Formula & Symmetry & System & Method & Percentage of n-type resistivity due to acoustic-phonon scattering, rounded to the nearest 5% [%] & HSE06 electron DOS effective mass [m0] \\
\hline
SnAl$_2$ZnAs$_4$ & I-42m & carriers: electrons & PBEsol, with HSE06's band energies & 5 & 0.30 \\